Simulation summary

KCu4AsS4 in P21, monoclinic / r2SCAN meta-GGA / unit-cell volume: 386.4 Å³ / number of atoms in the cell: 20
Y3TaO7 in C2221 / r2SCANh / unit-cell volume (Z = 4): 581.7 Å³ / volume per atom: 13.22 Å³
Y3InP4 in Pm-3m, cubic / r2SCAN meta-GGA / cell volume (Z = 1): 181.8 Å³
Fe4Ni3Mn in Pmmm / DFT (PBEsol) (remark: doubtful) / cell volume V (8 atoms): 85.77 Å³
Sr3STe2 in I4/mmm, tetragonal / PBEsol+D3(BJ) / cell volume V (Z = 2): 380.0 Å³
MoB4 in Immm, orthorhombic / DFT (PBEsol) / volume of the unit cell (10 atoms): 83.79 Å³
YCo5 in P-3m1 / r2SCAN meta-GGA / cell volume V (Z = 1): 86.94 Å³
MnRu5Al10 in I4mm, tetragonal / DFT (PBEsol) / volume of the conventional unit cell: 431.3 Å³ / number of formula units Z: 2 / volume per atom: 13.48 Å³
CuInSe2 in R-3m, rhombohedral / HISS / cell volume (hexagonal axes, 12 atoms): 244.8 Å³
TaTi2Si2C5 in P3m1, trigonal / DFT (PBEsol) / volume of the conventional unit cell (10 atoms): 120.7 Å³
HfPdSn in Cmcm, orthorhombic / PET-OMAD-S (machine-learned potential) / volume of the conventional unit cell: 221.2 Å³ / number of atoms in the cell: 12
Bi2IrO7 in Imma, orthorhombic / r2SCAN+rVV10 / conventional cell volume (Z = 4): 550.4 Å³